Calculated properties

Task: estimate the r2SCAN result for MgIn2TiO6 (#146).
Answer: position of the strongest Raman peak 262 cm-1, percentage contribution of the strongest mode to the total integrated Raman intensity 15, Raman scattering efficiency of the most intense mode 110 ×10⁻⁹ per cm per sr, total Raman scattering efficiency S 730 ×10⁻⁹ per cm per sr and directionally averaged high-frequency permittivity 4.54

Q: What does r2SCAN give for calcium hexafluorotitanate (CaTiF6) (#225)?
A: The position of the strongest Raman peak is 654 cm-1, the percentage contribution of the strongest mode to the total integrated Raman intensity is 54, the Raman scattering efficiency of the most intense mode is 43 ×10⁻⁹ per cm per sr, the total Raman scattering efficiency S is 79 ×10⁻⁹ per cm per sr and the directionally averaged high-frequency permittivity is 2.05.

Q: What does r2SCAN+rVV10 and r2SCAN give for BN (P-6m2)?
A: The position of the strongest Raman peak is 1371 cm-1, the percentage contribution of the strongest mode to the total integrated Raman intensity is 81, the Raman scattering efficiency of the most intense mode is 200 ×10⁻⁹ per cm per sr, the total Raman scattering efficiency S is 250 ×10⁻⁹ per cm per sr and the directionally averaged high-frequency permittivity is 3.89.
Experiment gives BN (cubic) an electronic permittivity of 4.5 (polycrystal, 298 K, hot-pressed compact of crystallites, infrared reflectivity oscillator analysis).

Task: estimate the r2SCAN result for Pb3Mg3(TeO6)(PO4)2 (#150).
Answer: position of the strongest Raman peak 90 cm-1, percentage contribution of the strongest mode to the total integrated Raman intensity 26, Raman scattering efficiency of the most intense mode 100 ×10⁻⁹ per cm per sr, total Raman scattering efficiency S 400 ×10⁻⁹ per cm per sr and directionally averaged high-frequency permittivity 3.42

Q: What does r2SCAN+rVV10 and r2SCAN give for Mg4Se3S (#31)?
A: The position of the strongest Raman peak is 312 cm-1, the percentage contribution of the strongest mode to the total integrated Raman intensity is 22, the Raman scattering efficiency of the most intense mode is 15 ×10⁻⁹ per cm per sr, the total Raman scattering efficiency S is 70 ×10⁻⁹ per cm per sr and the directionally averaged high-frequency permittivity is 4.13.

Q: What does r2SCAN give for diiridium phosphide (Ir2P) (#225)?
A: The position of the strongest Raman peak is 189 cm-1.

Task: estimate the r2SCAN+rVV10 and r2SCAN result for CaSn2O3 (#62).
Answer: position of the strongest Raman peak 127 cm-1, percentage contribution of the strongest mode to the total integrated Raman intensity 18, Raman scattering efficiency of the most intense mode 700 ×10⁻⁹ per cm per sr, total Raman scattering efficiency S 3900 ×10⁻⁹ per cm per sr and directionally averaged high-frequency permittivity 5.55

Q: What does r2SCAN give for NaZnMoO4(OH) (#62)?
A: The position of the strongest Raman peak is 917 cm-1, the percentage contribution of the strongest mode to the total integrated Raman intensity is 35, the Raman scattering efficiency of the most intense mode is 340 ×10⁻⁹ per cm per sr, the total Raman scattering efficiency S is 970 ×10⁻⁹ per cm per sr and the directionally averaged high-frequency permittivity is 3.23.

Task: estimate the r2SCAN result for monoclinic strontium orthosilicate.
Answer: position of the strongest Raman peak 837 cm-1, percentage contribution of the strongest mode to the total integrated Raman intensity 26, Raman scattering efficiency of the most intense mode 29 ×10⁻⁹ per cm per sr, total Raman scattering efficiency S 110 ×10⁻⁹ per cm per sr and directionally averaged high-frequency permittivity 3.07

Q: What does r2SCAN+rVV10 and r2SCAN give for MgZnSe2 (#31)?
A: The position of the strongest Raman peak is 61 cm-1, the percentage contribution of the strongest mode to the total integrated Raman intensity is 22, the Raman scattering efficiency of the most intense mode is 23 ×10⁻⁹ per cm per sr, the total Raman scattering efficiency S is 100 ×10⁻⁹ per cm per sr and the directionally averaged high-frequency permittivity is 5.19.

Q: What does r2SCAN+rVV10 and r2SCAN give for Al4Sb3As (#215)?
A: The position of the strongest Raman peak is 326 cm-1, the percentage contribution of the strongest mode to the total integrated Raman intensity is 65, the Raman scattering efficiency of the most intense mode is 1600 ×10⁻⁹ per cm per sr, the total Raman scattering efficiency S is 2400 ×10⁻⁹ per cm per sr and the directionally averaged high-frequency permittivity is 9.79.

Q: What does r2SCAN+rVV10 and r2SCAN give for Cd3ZnTe4 (P-43m)?
A: The position of the strongest Raman peak is 133 cm-1, the percentage contribution of the strongest mode to the total integrated Raman intensity is 48, the Raman scattering efficiency of the most intense mode is 110 ×10⁻⁹ per cm per sr, the total Raman scattering efficiency S is 230 ×10⁻⁹ per cm per sr and the directionally averaged high-frequency permittivity is 7.61.

Q: What does r2SCAN give for Ga2Se2S (#9)?
A: The position of the strongest Raman peak is 170 cm-1, the percentage contribution of the strongest mode to the total integrated Raman intensity is 45, the Raman scattering efficiency of the most intense mode is 2000 ×10⁻⁹ per cm per sr, the total Raman scattering efficiency S is 4400 ×10⁻⁹ per cm per sr and the directionally averaged high-frequency permittivity is 6.25.

Q: What does r2SCAN give for LiPd (#187)?
A: The position of the strongest Raman peak is 189 cm-1.

Q: What does r2SCAN give for La2WO6 (P212121)?
A: The position of the strongest Raman peak is 806 cm-1, the percentage contribution of the strongest mode to the total integrated Raman intensity is 20, the Raman scattering efficiency of the most intense mode is 240 ×10⁻⁹ per cm per sr, the total Raman scattering efficiency S is 1200 ×10⁻⁹ per cm per sr and the directionally averaged high-frequency permittivity is 4.41.

Q: What does r2SCAN+rVV10 and r2SCAN give for Tl3NbS4 (#217)?
A: The position of the strongest Raman peak is 156 cm-1, the percentage contribution of the strongest mode to the total integrated Raman intensity is 83, the Raman scattering efficiency of the most intense mode is 8800 ×10⁻⁹ per cm per sr, the total Raman scattering efficiency S is 11000 ×10⁻⁹ per cm per sr and the directionally averaged high-frequency permittivity is 6.71.

Task: estimate the r2SCAN+rVV10 and r2SCAN result for C2H9Ag2N2S3Sb (#7).
Answer: position of the strongest Raman peak 331 cm-1, percentage contribution of the strongest mode to the total integrated Raman intensity 31, Raman scattering efficiency of the most intense mode 1300 ×10⁻⁹ per cm per sr, total Raman scattering efficiency S 4200 ×10⁻⁹ per cm per sr and directionally averaged high-frequency permittivity 4.79

Q: What does r2SCAN+rVV10 and r2SCAN give for Ag3VSe4 (P-43m)?
A: The position of the strongest Raman peak is 186 cm-1, the percentage contribution of the strongest mode to the total integrated Raman intensity is 40, the Raman scattering efficiency of the most intense mode is 3100 ×10⁻⁹ per cm per sr, the total Raman scattering efficiency S is 7800 ×10⁻⁹ per cm per sr and the directionally averaged high-frequency permittivity is 6.24.

Q: What does r2SCAN give for Hf2Ru3Sb2 (#160)?
A: The position of the strongest Raman peak is 109 cm-1, the percentage contribution of the strongest mode to the total integrated Raman intensity is 22, the Raman scattering efficiency of the most intense mode is 7600 ×10⁻⁹ per cm per sr, the total Raman scattering efficiency S is 36000 ×10⁻⁹ per cm per sr and the directionally averaged high-frequency permittivity is 22.96.

Task: estimate the r2SCAN result for CuMg2GaS4 (I-42m).
Answer: position of the strongest Raman peak 279 cm-1, percentage contribution of the strongest mode to the total integrated Raman intensity 39, Raman scattering efficiency of the most intense mode 1200 ×10⁻⁹ per cm per sr, total Raman scattering efficiency S 3100 ×10⁻⁹ per cm per sr and directionally averaged high-frequency permittivity 5.21

Task: estimate the r2SCAN result for FeAsP (#31).
Answer: position of the strongest Raman peak 307 cm-1, percentage contribution of the strongest mode to the total integrated Raman intensity 37, Raman scattering efficiency of the most intense mode 4000 ×10⁻⁹ per cm per sr, total Raman scattering efficiency S 11000 ×10⁻⁹ per cm per sr and directionally averaged high-frequency permittivity 20.31

Q: What does r2SCAN give for PtIn6Ga2O8 (#225)?
A: The position of the strongest Raman peak is 254 cm-1, the percentage contribution of the strongest mode to the total integrated Raman intensity is 79, the Raman scattering efficiency of the most intense mode is 3900 ×10⁻⁹ per cm per sr, the total Raman scattering efficiency S is 5000 ×10⁻⁹ per cm per sr and the directionally averaged high-frequency permittivity is 6.63.

Q: What does r2SCAN give for Zn2GeSiN4 (#82)?
A: The position of the strongest Raman peak is 635 cm-1, the percentage contribution of the strongest mode to the total integrated Raman intensity is 63, the Raman scattering efficiency of the most intense mode is 140 ×10⁻⁹ per cm per sr, the total Raman scattering efficiency S is 220 ×10⁻⁹ per cm per sr and the directionally averaged high-frequency permittivity is 5.17.

Task: estimate the r2SCAN result for Cu4HfS4 (#121).
Answer: position of the strongest Raman peak 419 cm-1, percentage contribution of the strongest mode to the total integrated Raman intensity 35, Raman scattering efficiency of the most intense mode 2800 ×10⁻⁹ per cm per sr, total Raman scattering efficiency S 8200 ×10⁻⁹ per cm per sr and directionally averaged high-frequency permittivity 7.66